Computed values

formula	symmetry	functional	C11 [GPa]	C12 [GPa]	C13 [GPa]	C22 [GPa]	C23 [GPa]	C33 [GPa]
orthorhombic CuInSnSe4	No. 74	r2SCAN+rVV10	109	34.4	58.0	116	59.5	87.8